Formula, Space group, Case, Method, Mean density of states in a window of roughly ±0.4 eV centred on E_F [states/eV per atom]
orthorhombic HfTa₂C₂, Immm, "neutral antisite Ta on the Hf sublattice (Ta_Hf), 35 atoms/cell", HSE06, 0.260